Simulation summary

| Crystal | Space group | Method | Result |
|---|---|---|---|
| rhombohedral CuZrNS | #166 | r²SCAN | volume of the unit cell (hexagonal axes, Z = 12) 685.9 Å³ |
| orthorhombic Al2NP | #31 | WC | volume of the unit cell (8 atoms) 117.1 Å³; volume per atom 14.63 Å³ |
| triclinic ZnGa2S2Te2 | #1 | DFT-LDA | volume of the unit cell (Z = 1) 170.4 Å³ |
| orthorhombic Mg2GeTe4 | #62 | r²SCAN+rVV10 | volume of the unit cell (Z = 4) 847.0 Å³ |
| monoclinic Ca2LuRuO6 | #12 | r²SCAN | volume of the unit cell (Z = 2) 253.6 Å³; volume per atom 12.68 Å³ |
| rock-salt HfN | Fm-3m | r²SCAN | volume of the unit cell 92.68 Å³; number of atoms in the cell 8 |
| monoclinic V2Al3 | #12 | r²SCAN | volume of the unit cell 143.4 Å³; number of atoms in the cell 10 |
| trigonal CuInXeBr4 | #143 | r²SCAN+rVV10 | volume of the unit cell (42 atoms) 1368 Å³ |
| Mg4NiPtS8 | C2/m | PET-OMAD-S (machine-learned potential) | volume of the unit cell 536.0 Å³; number of formula units Z 2 |
| monoclinic Cd5Pb3S7Te | #8 | GGA-PBEsol | volume of the unit cell 869.9 Å³; number of atoms in the cell 32 |
| tetragonal SrAg2O2 | #141 | HSE | volume of the unit cell 340.3 Å³; number of formula units Z 4; volume per atom 17.02 Å³ |
| rhombohedral BeAl2C2 | #160 | r²SCAN | volume of the unit cell (hexagonal axes, Z = 3) 151.3 Å³ |
| Ag3Cu2 | P4/nmm | r²SCAN+D3(BJ)-ATM | volume of the unit cell 147.7 Å³; number of formula units Z 2 |
| rhombohedral Cd2NF | #166 | PET-OMat-S (machine-learned potential) | volume of the unit cell (hexagonal axes, 12 atoms) 183.0 Å³ |
| monoclinic PdV2S6 | #12 | r²SCAN+rVV10 | volume of the unit cell 316.1 Å³; number of formula units Z 2; volume per atom 17.56 Å³ |
| tetragonal ordered Cs1.5K0.5In3 | #119 | PET-OMat-S (machine-learned potential) | volume of the unit cell 855.2 Å³; number of atoms in the cell 20 |
| trigonal CaSn2S3 | #164 | TM | volume of the unit cell (6 atoms) 144.0 Å³ |
| tetragonal RhPt | #123 | OFR2 | volume of the unit cell 28.65 Å³; number of formula units Z 1 |
| Ca8Gd15CuO32 | C2/m | r²SCAN | volume of the unit cell (Z = 2) 1814 Å³; volume per atom 16.20 Å³ |
| Mg2SeTe | P4/mmm | PET-MAD-S 1.6+D3(BJ) (machine-learned potential) | volume of the unit cell 91.93 Å³; number of atoms in the cell 4; volume per atom 22.98 Å³ |
| wurtzite cadmium(II) selenide | - | PET-OMat-S (machine-learned potential) | volume of the unit cell 119.6 Å³; number of atoms in the cell 4; volume per atom 29.90 Å³ |
| In2GaAlAs4 | Pm | GGA-PBE | volume of the unit cell (8 atoms) 211.7 Å³; volume per atom 26.46 Å³ |
| hexagonal Y3AgSiSe7 | #173 | r²SCAN+rVV10 | volume of the unit cell 558.0 Å³; number of atoms in the cell 24; volume per atom 23.25 Å³ |
| monoclinic Re2WMoTe8 | #6 | PBE+D3(BJ) | volume of the unit cell 291.3 Å³; number of formula units Z 1 |
| cubic MnRuCoGa | #216 | GGA-PBEsol | volume of the unit cell (Z = 4) 194.3 Å³ |
| NiWO4 | P-1 | r²SCAN+U | volume of the unit cell 150.0 Å³; number of atoms in the cell 12 |
| SrMoO4 | I41/amd | r²SCAN | volume of the unit cell (Z = 4) 402.2 Å³; volume per atom 16.76 Å³ |
| trigonal HfNb2Se6 | #162 | DFT-LDA | volume of the unit cell 189.8 Å³; number of formula units Z 1; volume per atom 21.09 Å³ |
| tetragonal lead bromide fluoride | #129 | HSEsol | volume of the unit cell (Z = 2) 129.5 Å³ |
| hexagonal MgPb | #194 | GGA-PBE | volume of the unit cell (4 atoms) 115.1 Å³ |
| SrInAlGe2 | P3m1 | r²SCAN | volume of the unit cell 125.1 Å³; number of atoms in the cell 5 |
| trigonal TiV2C3 | #164 | GGA-PBEsol | volume of the unit cell (6 atoms) 54.48 Å³; volume per atom 9.080 Å³ |